r2SCAN+rVV10 gives monoclinic Rb₃USn₂S₆ (C2/m, #12) a cell volume V (24 atoms) of 674.4 Å³.
PBEsol predicts that monoclinic Sc₁₅Ru₈IrPt₇Si (Cm, #8) has a cell volume V (Z = 2) of 1030 Å³.
r2SCAN predicts that orthorhombic Ba₃CdO₄ (Amm2, #38) has a cell volume V (16 atoms) of 321.5 Å³.
PET-OMAD-S (machine-learned potential) gives monoclinic Pd₄Au₃ (C2/m, #12) a cell volume V of 217.3 Å³ and a number of atoms in the cell of 14.
TM gives tetragonal Pd₅Cu (P4/mmm, #123) a cell volume V of 84.98 Å³, a number of formula units Z of 1 and a volume per atom of 14.16 Å³.
r2SCAN+D3(BJ) predicts that monoclinic InSeF (C2/m, #12) has a cell volume V of 255.8 Å³, a number of formula units Z of 4 and a volume per atom of 21.32 Å³.
PBE gives orthorhombic Ba₂CdP₂ (Ibam, #72) a cell volume V of 620.2 Å³ and a number of formula units Z of 4.
r2SCAN+U predicts that monoclinic Co₂MnSiO₆ (P2/c, #13) has a cell volume V (Z = 2) of 237.2 Å³ and a volume per atom of 11.86 Å³.
r2SCAN gives monoclinic Zr₂CoNi (P2₁/m, #11) a cell volume V of 130.0 Å³ and a number of atoms in the cell of 8.
r2SCAN+rVV10 predicts that tetragonal CaOs₂Si₂ (I4/mmm, #139) has a cell volume V of 168.2 Å³ and a number of atoms in the cell of 10.
r2SCAN gives tetragonal TaNb₂Al (P4/mmm, #123) a cell volume V (4 atoms) of 69.68 Å³ and a volume per atom of 17.42 Å³.
r2SCAN gives La3Re2N7 (I4/mmm) a cell volume V (Z = 2) of 345.6 Å³ and a volume per atom of 14.40 Å³.
r2SCAN gives monoclinic K₂IrH₇ (C2/c, #15) a cell volume V (Z = 4) of 544.8 Å³.
PBEsol gives tetragonal Sn₃GeO₈ (I4̄2m, #121) a cell volume V of 260.1 Å³, a number of formula units Z of 2 and a volume per atom of 10.84 Å³.
SevenNet-l3i5 (machine-learned potential) gives orthorhombic Ir₅Ni (Cmmm, #65) a cell volume V of 168.1 Å³ and a number of formula units Z of 2.
PBE gives orthorhombic GeSi₃ (Fmm2, #42) a cell volume V of 359.9 Å³ and a number of formula units Z of 4.